Computed values

Ti5Ru4Rh in P4/mmm
functional: r²SCAN
plasma energy ħω_p along a: 4.2 eV
ωp (E ∥ c): 3.4 eV

CuAl2-type Ta2Ni in I4/mcm
functional: PBEsol+SOC
plasma frequency: 3.7 eV
square root of the mean-square Fermi velocity: 0.27 ×10⁶ m/s
ω_log: 14 meV
Allen–Dynes root-mean-square phonon frequency ω2: 17 meV
product λ⟨ω²⟩ of electron-phonon coupling strength and mean-square phonon energy: 190 meV²
phonon energy at which the cumulative electron-phonon coupling λ(ω) reaches half its total: 14 meV